[PET-OMAD-S (machine-learned potential)] AgAu3 in I4/mmm, No. 139: unit cell volume = 134.9 Å³, number of formula units Z = 2
[r²SCAN] Ni5Cu3Ru in Imm2, No. 44: cell volume (18 atoms) = 203.0 Å³